CuGaSeS (Cc) | r2SCAN meta-GGA | elastic constant C44: 49.5 GPa | elastic constant C55: 49.3 GPa | elastic constant C66: 22.7 GPa | elastic constant C15: -1.2 GPa | elastic constant C25: 2.2 GPa | elastic constant C35: 0.6 GPa
Na2Sn2S3 (Cm) | r2SCAN+rVV10 | elastic constant C44: 18.4 GPa | elastic constant C55: 14.8 GPa | elastic constant C66: 17.6 GPa | elastic constant C15: 1.0 GPa | elastic constant C25: -4.6 GPa | elastic constant C35: -4.5 GPa
CrAl7Bi4O18 (P2) | r2SCAN+U | elastic constant C44: 85.2 GPa | elastic constant C55: 102 GPa | elastic constant C66: 62.2 GPa | elastic constant C15: -0.5 GPa | elastic constant C25: 5.8 GPa | elastic constant C35: -3.3 GPa
Zn2Ag2Sr3 (C2/m) | r2SCAN meta-GGA | elastic constant C11: 47.7 GPa | elastic constant C12: 25.5 GPa | elastic constant C13: 22.8 GPa | elastic constant C22: 46.2 GPa | elastic constant C23: 27.9 GPa | elastic constant C33: 46.1 GPa
PtHfMg2 (F-43m) | r2SCAN meta-GGA | elastic constant C11: 156 GPa | elastic constant C12: 95.8 GPa | elastic constant C44: 94.6 GPa
MoF4 (P1) | r2SCAN+U+rVV10 | elastic constant C11: 159 GPa | elastic constant C12: 66.2 GPa | elastic constant C13: 5.4 GPa | elastic constant C22: 161 GPa | elastic constant C23: 4.0 GPa | elastic constant C33: 43.4 GPa
In2CuSr8 (C2/m) | r2SCAN meta-GGA | elastic constant C44: 15.6 GPa | elastic constant C55: 7.8 GPa | elastic constant C66: 16.6 GPa | elastic constant C15: -2.9 GPa | elastic constant C25: 1.1 GPa | elastic constant C35: -2.9 GPa
Pt2Pd2Nb (C2/m) | r2SCAN meta-GGA | elastic constant C46: -1.7 GPa
SnCu3Cs2F12 (P21/c) | r2SCAN meta-GGA | elastic constant C11: 54.0 GPa | elastic constant C12: 20.9 GPa | elastic constant C13: 21.3 GPa | elastic constant C22: 69.4 GPa | elastic constant C23: 18.0 GPa | elastic constant C33: 60.8 GPa
EuSO5H (P21/c) | r2SCAN meta-GGA | elastic constant C44: 36.7 GPa | elastic constant C55: 63.1 GPa | elastic constant C66: 36.5 GPa | elastic constant C15: -1.5 GPa | elastic constant C25: 12.8 GPa | elastic constant C35: -5.9 GPa
ZnCaO2 (Pna21) | r2SCAN meta-GGA | elastic constant C44: 45.3 GPa | elastic constant C55: 37.5 GPa | elastic constant C66: 25.9 GPa
Ga2AgMgSr (Imm2) | r2SCAN meta-GGA | elastic constant C44: 32.7 GPa | elastic constant C55: 30.3 GPa | elastic constant C66: 26.2 GPa
Rb2OHBr (P21/m) | r2SCAN+rVV10 | elastic constant C11: 29.1 GPa | elastic constant C12: 8.3 GPa | elastic constant C13: 10.0 GPa | elastic constant C22: 34.6 GPa | elastic constant C23: 18.3 GPa | elastic constant C33: 31.9 GPa
C10H15Cl (P-1) | r2SCAN+rVV10 | elastic constant C45: -0.3 GPa | elastic constant C46: 1.1 GPa | elastic constant C56: -1.4 GPa
Co2SrSbF8 (P-1) | r2SCAN+U | elastic constant C11: 96.9 GPa | elastic constant C12: 44.0 GPa | elastic constant C13: 52.6 GPa | elastic constant C22: 113 GPa | elastic constant C23: 36.4 GPa | elastic constant C33: 100 GPa
NbHfInO6 (P-31c) | r2SCAN meta-GGA | elastic constant C11: 347 GPa | elastic constant C12: 161 GPa | elastic constant C13: 114 GPa | elastic constant C33: 199 GPa | elastic constant C44: 76.6 GPa | elastic constant C15: -3.7 GPa